TlInBrCl (space group R3m) by r2SCAN+rVV10 => per-atom electron population of the occupied Tl(6s) states 1.9, normalized first moment of the occupied Tl 6s projected density of states about the VBM -4.56 eV, per-atom electron population of the occupied Tl(6p) states 0.8, per-atom electron population of the occupied In(5s) states 1.9, normalized first moment of the occupied In 5s projected density of states about the VBM -2.69 eV, per-atom electron population of the occupied In(5p) states 0.8